With ensemble Monte Carlo (on r2SCAN's valleys corrected by HSE06), we obtain for ZnInAlS4 (Imma) (bands: hse06, direction: fastest, kelvin: 300, field: 100, length: 50) an electron mobility along the field by Monte Carlo of 180 cm²/(V s).
With ensemble Monte Carlo (on r2SCAN's valleys corrected by HSE06), we obtain for K2GeAs2 (Ibam, #72) (remark: with couplings borrowed from higher states) an electron mobility along the field by Monte Carlo of 11 cm²/(V s), a mean energy of electrons at 100 kV/cm of 0.0415 eV, a mean velocity of electrons over their first 50 nm at 100 kV/cm of 0.10 10⁷ cm/s and a drift velocity of electrons at 100 kV/cm of 0.10 10⁷ cm/s.